We ran PBE+U on Cr2O9Sr3Ti (P-3m1, No. 164) and found that its cell volume V (Z = 2) is 371.1 Å³.
When Sn4Sr (R-3m, No. 166) is calculated with r²SCAN, the unit cell volume (hexagonal axes, Z = 6) is 1033 Å³ and the volume per atom is 34.43 Å³.